DFT (r2SCAN) predicts that the manganese titanium nitride Mn₂TiN₃ [I4/mmm] has a net magnetic moment of 0.00 μB per formula unit.
r2SCAN+rVV10 predicts that the barium mercury zinc telluride BaHg₂ZnTe₄ [I4̄2m] has a net magnetic moment per f.u. of 0.00 Bohr magnetons.
r2SCAN+rVV10 predicts that Ti3PtP2 [Pmm2] has a net magnetic moment per f.u. of 0.00 Bohr magnetons.
DFT (r2SCAN) gives La₂ZnO₂Cl₄ [P4̄m2] a total spin moment of 0.00 μB/formula unit.
DFT-PBE gives the iron tantalum oxide FeTaO₄ [Cmcm] (remark: another spin order may be lower) a total magnetic moment of 5.00 μB per formula unit.
HSE12s predicts that intermetallic Ni₅Al [Cmmm] (remark: doubtful: the cell isn't fully relaxed) has a magnetic moment of 4.16 μB per formula unit.
DFT (r2SCAN) predicts that BiPtTe [P213] has a total magnetic moment of 0.00 μB/formula unit.
DFT (r2SCAN) predicts that the strontium nickel silicide SrNi₄Si [P4₂/mnm] has a total spin moment of 0.00 μB per formula unit.
r2SCAN+rVV10 predicts that Ba4P2O [I4mm] has a net magnetic moment of 0.00 μB/formula unit.
BEEF-vdW gives BaMo2O4 [Imma] a net moment of 0.00 μB/formula unit.
r2SCAN+rVV10 predicts that ReAlGe [P4/nmm] has a magnetic moment per formula unit of 0.00 μB.
r2SCAN+U+rVV10 predicts that BiNi2AlO6 [P21] (remark: the magnetic order is undecided) has a total magnetic moment per formula unit of 0.00 μB.
DFT (r2SCAN) predicts that the yttrium iridium boride YIr₃B₂ [P6/mmm] has a magnetic moment of 0.00 μB per formula unit.
hybrid DFT (HSE06) predicts that MnPt3O8 [P2/m] has a magnetic moment per formula unit of 1.50 μB.
PBE+U predicts that the lithium vanadium fluoride Li₅V₂F₁₃ [C2/m] (remark: another spin order may be lower) has a total magnetic moment of 2.0 μB per formula unit.
DFT (r2SCAN) gives Cu2Ga5O2N [R-3m] a magnetic moment per formula unit of 0.00 μB.
HSE06+D3 gives NaBiS2 [I41/amd] a magnetic moment of 0.00 μB per formula unit.
r2SCAN+rVV10 gives the thorium telluride ThTe₂ [P6₃/m] a magnetic moment of 0.00 μB/formula unit.
DFT (r2SCAN) predicts that InTiTaO6 [Pna21] has a magnetic moment of 0.00 μB per formula unit.
DFT-PBEsol predicts that intermetallic Mn₃Al [I4/mmm] has a total spin moment of 1.36 μB/formula unit.
r2SCAN+U+rVV10 predicts that the cobalt niobium chloride CoNbCl₆ [R3] has a magnetic moment per formula unit of 2.0 μB.
DFT (r2SCAN) predicts that Li₁₁Mg₂Ga₅Al₆O₂₄ [P1] has a magnetic moment of 0.00 μB/formula unit.
HSE12s gives intermetallic MnCu₂Zn [P4/mmm] a magnetic moment per formula unit of 0.00 μB.
hybrid DFT (HSE06) predicts that TiTaNiGa5 [P4/mmm] (remark: another spin order may be lower) has a magnetic moment of 2.63 μB per formula unit.
HISS predicts that intermetallic Fe₂CoPt [I4̄m2] (remark: doubtful: the cells may be in different spin or electronic states, so their differences needn't come from the stated change; another spin order may be lower) has a total spin moment per formula unit of 9.02 μB.
r2SCAN+rVV10 gives the tin tungsten oxide Sn₂WO₇ [P1̄] a total spin moment of 0.00 μB per formula unit.
DFT (r2SCAN) predicts that Co₆BP [C2] has a magnetic moment of 8.22 μB/formula unit.
r2SCAN+U gives LiZnFeV₂O₈ [Cm] a magnetic moment of 0.00 μB/formula unit.
AM05 predicts that gamma′-Ni3Al [Pm-3m] has a magnetic moment of 0.66 μB/formula unit.
vdW-DF predicts that the tin chromium telluride Sn₂CrTe₆ [C2/m] (remark: another spin order may be lower) has a total magnetic moment of 2.56 μB per formula unit.
DFT (r2SCAN) gives orthorhombic BaCl₂ [Pnma] a magnetic moment per formula unit of 0.00 μB.
DFT (r2SCAN) predicts that the tantalum molybdenum sulfide TaMo₂S₆ [Cmcm] has a total spin moment per formula unit of 0.00 μB.